DFT results

According to PET-OMAD-S (machine-learned potential), rhombohedral Al<sub>2</sub>PN (R3m) (remark: without LO-TO splitting) has a top zone-centre optical mode of 703 cm^-1.
According to GGA-PBE, fluorite-type NbH<sub>2</sub> (Fm-3m) (-2.4% uniaxial strain along [001]) has an electronic density of states near the Fermi level (within about 0.2 eV) of 0.326 states/eV per atom and a mean magnitude of the group velocity on the Fermi surface of 5.474 10⁵ m/s.
At the GW (G₀W₀@r2SCAN) level, otavite (CdCO<sub>3</sub>) (R-3c) shows a computed band-gap energy of 5.65 eV.
According to GGA-PBEsol, rhombohedral Zr<sub>2</sub>TiB<sub>6</sub> (R-3m) has an electronic density of states near the Fermi level (within about 0.4 eV) of 0.114 states/eV per atom, a Hill shear modulus of 243.9 GPa, a modulus of elasticity (Hill average) of 553.7 GPa, a highest phonon frequency at q = 0 for the cell used in the calculation of 830.9 cm^-1, an energy relative to the composition-weighted average of TiB<sub>2</sub> and ZrB<sub>2</sub> in their P6/mmm forms of 39.21 meV atom⁻¹ and a polycrystalline Poisson's ratio ν (Hill average) of 0.135.